First-principles data

At the G0W0 from r²SCAN, with spin-orbit coupling where it matters, averaged at 300 K, over all directions level, tetragonal ZnSiAs₂ (space group P4̄2c) (start: r²SCAN, carriers: holes) shows a G₀W₀ mean hole effective mass m_h* of 0.35 mₑ.